DFT results

When Cs₄PtH₄ in #139 is calculated with DFT (r2SCAN), the strongest infrared line is 414 cm⁻¹, the strength of the strongest infrared line is 4683 km/mol per formula unit, the strength per volume of all the infrared lines is 37.37 km/mol per Å³, the share of the strongest infrared line in the strength of all is 48 % and the highest vibration at Γ, without the longitudinal shift is 1963 cm⁻¹.